DFT results

| compound | space group | case | theory | surface ionization energy [eV] |
|---|---|---|---|---|
| N4 Ti1 Zr2 | P2/m | (111) surface plane | r²SCAN | 4.35 |